compound, source, unit cell volume [Å³]
"CaMg2 (hexagonal, P63/mmc, 12 atoms per cell, phase in as-cast multiphase Mg-Ca-Mn-Zr-Y alloy, XRD)", experimental, 340.2